Calculations on Co3 Mn1 in P-6m2, #187 with PBEsol+DMFT yield a Sommerfeld constant of 30.416 mJ/(mol K²).
With PBEsol+DMFT, we obtain for Ga1 Ir2 Ti1 in I4/mmm, #139 a Sommerfeld constant of 2.336 mJ/(mol K²).
With PBEsol+DMFT, we obtain for As2 Co1 Mo1 in P63/mmc, #194 a Sommerfeld constant of 6.356 mJ/(mol K²).
With PBEsol+DMFT, we obtain for AlNi6Cu in P4/mmm a Sommerfeld constant of 57.608 mJ/(mol K²).
With PBEsol+DMFT, we obtain for Co8 Fe3 Ir3 in Cmmm, #65 (-3% [010] uniaxial strain) a Sommerfeld constant of 134.86 mJ/(mol K²).
With PBEsol+DMFT, we obtain for Al3 V2 Zn3 in C222, #21 a Sommerfeld constant of 25.152 mJ/(mol K²).
With PBEsol+DMFT, we obtain for ScFeRuCP in Cmc21 a Sommerfeld constant of 6.090 mJ/(mol K²).
Calculations on In1 Pd1 Pt1 Y1 in P63mc, #186 with PBEsol+DMFT yield a Sommerfeld constant of 5.468 mJ/(mol K²).
Calculations on NbPd2 in Immm (+3% uniaxial strain along [100], other dimensions held) with PBEsol+DMFT yield a Sommerfeld constant of 4.551 mJ/(mol K²).
Calculations on the (010) surface of Fe2AgS3 in P21/c (9.2 Å film) with PBEsol+DMFT yield a Sommerfeld constant of 30.864 mJ/(mol K²).
Calculations on Cr2 Mo1 N4 V1 in P3m1, #156 with PBEsol+DMFT yield a Sommerfeld constant of 15.408 mJ/(mol K²).
With PBEsol+DMFT, we obtain for TiGeTe in P4/nmm (on the lattice of HfGeTe) a Sommerfeld constant of 2.541 mJ/(mol K²).
With PBEsol+DMFT, we obtain for Ag2 Al4 Co1 Ta1 in P4/mmm, #123 a Sommerfeld constant of 30.584 mJ/(mol K²).
With PBEsol+DMFT, we obtain for C3 N1 Nb6 in R3, #146 a Sommerfeld constant of 15.69 mJ/(mol K²).
With PBEsol+DMFT, we obtain for Ge1 Ni1 Sb1 in R-3m, #166 (lattice parameters set to NiSnSb values) a Sommerfeld constant of 5.067 mJ/(mol K²).
Calculations on Co6 Cu1 Ta1 in P4/mmm, #123 (+2% [001] uniaxial strain) with PBEsol+DMFT yield a Sommerfeld constant of 78.912 mJ/(mol K²).